Simulation summary

Within GGA-PBEsol, orthorhombic RuRhCo [Pmm2, No. 25] (remark: another spin order may be lower) is found to have a total spin moment of 1.53 μB/formula unit.
Within r2SCAN meta-GGA, orthorhombic Zr3CBi [Cmcm, No. 63] is found to have a magnetic moment of 0.00 μB per formula unit.
TlBiF4 [P4/mmm] was studied in r2SCAN meta-GGA, where its total magnetic moment equals 0.00 μB per formula unit.
orthorhombic EuPdBi [Pnma, No. 62] was studied in r2SCAN meta-GGA, where its total magnetic moment equals 0.00 μB per formula unit.
tetragonal Mg3NTe2 [P4/nmm, No. 129] was studied in r2SCAN+rVV10, where its total spin moment per formula unit equals 0.00 μB.
Within r2SCAN meta-GGA, Zn2NF [Pmc21] is found to have a magnetic moment of 0.00 μB/formula unit.
Within r2SCAN+U, monoclinic Fe8Si3O16 [Cm, No. 8] is found to have a magnetic moment of 0.00 μB per formula unit.
trigonal W2VSnS8 [P3m1, No. 156] was studied in DFT-LDA (remark: another spin order may be lower), where its magnetic moment equals 0.75 μB/formula unit.
Within HLE17, orthorhombic NiGeO3 [Cmcm, No. 63] (remark: another spin order may be lower) is found to have a net magnetic moment of 2.00 μB/formula unit.
Within GGA-PBEsol, tetragonal Cs2MoOI5 [I4mm, No. 107] (remark: not the ground state) is found to have a magnetic moment of 1.00 μB per formula unit.
monoclinic Ba3ScN3 [C2/m, No. 12] was studied in r2SCAN meta-GGA, where its total magnetic moment per formula unit equals 0.00 μB.
Within r2SCAN meta-GGA, K3GaV2O8 [C2] is found to have a magnetic moment of 0.00 μB/formula unit.
Within r2SCAN+rVV10, TlFeSbCl6 [P-1] (remark: the magnetic order is undecided) is found to have a total spin moment of 4.00 μB/formula unit.
Within r2SCAN meta-GGA, tetragonal tricopper antimonide [I4/mmm, No. 139] is found to have a magnetic moment per formula unit of 0.00 μB.
hexagonal SnTaSe2 [P6_3/mmc, No. 194] was studied in HSEsol, where its net magnetic moment equals 0.00 μB/formula unit.
Within r2SCAN meta-GGA, monoclinic Li2Ba4(O2)5 [P2_1/c, No. 14] is found to have a magnetic moment of 0.00 μB/formula unit.
orthorhombic BeB2C2 [Pmmn, No. 59] was studied in r2SCAN+rVV10, where its total magnetic moment equals 0.00 μB per formula unit.
trigonal LiMn3S4F2 [P-3m1, No. 164] was studied in rVV10, where its magnetic moment per formula unit equals 11.91 μB.
orthorhombic Mn5CoSn6 [Immm, No. 71] was studied in GGA-PBEsol (remark: another spin order may be lower), where its magnetic moment per formula unit equals 11.21 μB.
orthorhombic SrAgHg [Pnma, No. 62] was studied in r2SCAN meta-GGA, where its total magnetic moment equals 0.00 μB per formula unit.
Within r2SCAN meta-GGA, orthorhombic Ra3AsI3 [Pmmm, No. 47] is found to have a total magnetization per formula unit of 0.00 Bohr magnetons.
rhombohedral NiCoSe2 [R-3m, No. 166] was studied in MS-PBEl (remark: another spin order may be lower), where its magnetic moment equals 0.77 μB per formula unit.
monoclinic HfNbTi2O8 [Pm, No. 6] was studied in GGA-PBEsol (remark: another spin order may be lower), where its total magnetic moment equals 0.65 μB per formula unit.
hexagonal Mg3MoN4 [P-62m, No. 189] was studied in r2SCAN meta-GGA (remark: the magnetic order is undecided), where its magnetic moment equals 0.10 μB/formula unit.
tetragonal Mn3FePt2 [P4/mmm, No. 123] was studied in LDA (VWN) (remark: another spin order may be lower), where its magnetic moment equals 10.55 μB per formula unit.
Within HSEsol, Tl2CdGeSe4 [I-42m] is found to have a magnetic moment of 0.00 μB/formula unit.
Within r2SCAN meta-GGA, CoNi2In [P4/mmm] (remark: another spin order may be lower) is found to have a total magnetic moment per formula unit of 2.70 μB.
CuSO4 [Cmcm] was studied in PBE+U (remark: other calculations of this phase find no net moment), where its total spin moment equals 1.00 μB/formula unit.
Within r2SCAN meta-GGA, monoclinic Ca2AlRhO6 [P2_1/c, No. 14] is found to have a magnetic moment of 2.0 μB per formula unit.
Within r2SCAN meta-GGA, scheelite-type lithium yttrium molybdate [I-4, No. 82] is found to have a magnetic moment of 0.00 μB/formula unit.
Within HSE06 hybrid DFT, tetragonal CaMg3GeN4 [I4_1/a, No. 88] is found to have a total magnetic moment per formula unit of 0.00 μB.
tetragonal FePb2 [P4_2/mnm, No. 136] was studied in GGA-PBEsol (remark: not the ground state), where its net moment per formula unit equals 1.03 μB.